Mn5Ir (space group Cmmm) by optB86b-vdW → net moment per formula unit 0.00 μB